Calculated properties

formula  symmetry  method  remark  result
K2SiTe5  I4/mcm  r²SCAN+rVV10  -  volume of the unit cell (Z = 4) 1072 Å³; volume per atom 33.51 Å³
Hg4 S1 Se2 Te1  Amm2, #38  LDA  -  volume of the conventional unit cell 458.1 Å³; number of formula units Z 2
Cu1 In1 Mg2 S4  Pmn2_1, #31  r²SCAN+rVV10  -  unit cell volume (16 atoms) 348.0 Å³
Ge3 S8 V1  Immm, #71  r2SCAN  not the ground state; doubtful  cell volume V 464.0 Å³; number of atoms in the cell 24
Zn2GaO3(NO3)  P-3  r²SCAN+rVV10  -  volume of the conventional unit cell 720.6 Å³; number of atoms in the cell 60
ilmenite-type CuVO3  R-3, #148  r2SCAN  -  cell volume (hexagonal axes, 30 atoms) 295.8 Å³
Na1 P1 Sn1  R3m, #160  r2SCAN  -  volume of the conventional unit cell (hexagonal axes, 9 atoms) 233.2 Å³
Ba4 I1 Sb1 Te2  I4/mmm, #139  PBEsol  -  cell volume V (Z = 2) 681.6 Å³
WAs2  C2/m  MS-B86bl  -  unit cell volume 201.6 Å³; number of formula units Z 4
N2 S2 Sr5  C2/m, #12  PBEsol  -  unit cell volume (18 atoms) 441.4 Å³
Hf2CoSn  P21/m  PBEsol  -  unit cell volume 151.8 Å³; number of atoms in the cell 8; volume per atom 18.98 Å³
Cu1 Si2 V1  P4/nmm, #129  r2SCAN  -  cell volume V 100.2 Å³; number of formula units Z 2